{"formula": "orthorhombic Ag5I2PS4", "sg": "Amm2, No. 38", "xc": "r²SCAN+D3(BJ)", "unit-cell volume (24 atoms) [Å³]": 566.5}